First-principles data

At the BEEF-vdW level, layered perovskite Sr2RuO4 shows a formation energy of -2.1 eV/atom.